Computed values

Fe2Se3S (space group Pm) by r2SCAN meta-GGA (remark: without LO-TO splitting) → highest zone-center phonon 368 cm-1
Sc3B5O12 (space group Pmna) by r2SCAN meta-GGA → volume 8.4 Å³/atom
YScO2(O2) (space group Cm) by r2SCAN meta-GGA → isochoric specific heat at 298 K 0.577 J/(g K)
germanium-tellurium-sulfur glass (24 at.% Ge, 48 at.% Te and 28 at.% S) by r2SCAN+rVV10 (remark: a learned potential made the glass) → density 4.508 g/cm³, Young's modulus 18.735 GPa, mean coordination 2.523, mean bond length 2.496 Å, formation energy -0.076 eV/atom
K14Ba2O9 (space group P-3) by r2SCAN meta-GGA → mean Bader charge (K) 0.78 e, mean Bader charge (Ba) 1.36 e, mean Bader charge (O) -1.51 e
YMgPd4In2 (space group R-3m) by r2SCAN meta-GGA → mean Bader basin volume (Y) 13.9 Å³, mean Bader basin volume (Mg) 5.7 Å³, mean Bader basin volume (Pd) 21.8 Å³, mean Bader basin volume (In) 18.4 Å³
BaMnPdAs2 (space group I-4m2) by r2SCAN meta-GGA → nearest neighbours (Mn–As) 2.53 Å, nearest neighbours (Pd–As) 2.53 Å, nearest neighbours (Ba–As) 3.48 Å
Fe4Ni5Pd2 (space group C2/m) by r2SCAN with spin–orbit coupling → spin magnetisation 1.43 T
Ta(110) on HfO2(111) (baddeleyite structure) by r2SCAN+rVV10 (remark: this method failed a lab check: a work of adhesion's change between two substrates) → work of separation 2.28 J/m², work of adhesion (at most twice the metal's surface energy) 2.28 J/m², contact angle 102 degrees
Mg6RhSn2 (space group P-62m) by r2SCAN meta-GGA → nearest neighbours (Mg–Rh) 2.64 Å, nearest neighbours (Mg–Sn) 3.05 Å
TiMoVCrC2 (space group P4mm) by r2SCAN meta-GGA → density of states within about 0.2 eV of the Fermi level 0.416 states/eV per atom
Fe3Cu2Co2 (space group C2/m) by MACE-MPA-0 (machine-learned potential) → lowest optical phonon at the zone centre (negative if imaginary) 73.84 cm⁻¹
Ca5Ag2Cd (space group I4/mcm) by r2SCAN meta-GGA → bulk modulus 30 GPa
HfTiCSb (space group P63mc) by PET-OMat-S (machine-learned potential) → lowest optical phonon at the zone centre (negative if imaginary) 65.77 cm⁻¹
norsethite barium magnesium carbonate (space group R-3c) by r2SCAN meta-GGA → electron mass (in the ab plane) 1.2 m_e, electron mass (along c) 0.78 m_e
Sc4GeBiSe2 (space group P2/m) by r2SCAN meta-GGA → resistivity times mean free path along worst axis 27.3 ×10⁻¹⁶ Ω m²
Ta8Zn, slab model of the (110) surface, approx. thickness 14 Å, Ti instead of the outermost Ta by r2SCAN meta-GGA → theoretical band gap 0.00 eV
MgGeAs2 (101) [I-42d] with a CuInSe2 (101) [I-42d] overlayer, lattice match 2 by r2SCAN+rVV10 with HSE06 band edges (remark: this method missed its lab check) → valence offset (film less substrate) -0.50 eV, conduction offset (film less substrate) -1.27 eV
PbMnF6 (space group R-3m) by HSE06 hybrid DFT → density 5.979 g/cm³, mean distance to the nearest neighbour 1.919 Å, lattice constant a 7.247 Å, lattice constant c 6.891 Å, mean distance from the Pb site to its 12 nearest neighbours 2.756 Å
CaBiCuSe3(001) (space group P21/m), top layer Se, then BiSe, from the bulk band edges by HSE06 hybrid DFT → surface ionization energy 5.41 eV
C5H5Cl2Ru (space group C2/c) by r2SCAN+rVV10 → electron mass (at 5° from [101]) 10 m_e, electron mass (along b) 18 m_e
LiAgSnBr4 (space group Imma) by r2SCAN+rVV10 → field gradient Vzz (Sn) -2.30 ×10²¹ V/m², field gradient's asymmetry (Sn) 0.08
amorphous SiO2–HfO2 dielectric stack incorporating a layer of Y–Yb–O with cation fractions of 75% Y and 25% Yb by r2SCAN meta-GGA (remark: a learned potential made the glass) → threshold shift -0.327 V, added thickness 2.52 Å, energy per cation from its crystalline oxide -0.039 eV
C10H16N6O4S (space group P-1) by r2SCAN+rVV10 → electron density of states mass 11 m_e, effective density of conduction states at 300 K 9.1e+20 per cm³, distance to the next conduction band 0.01 eV, hole mass 3.5 m_e, hole density of states mass 5.5 m_e, effective density of valence states at 300 K 3.3e+20 per cm³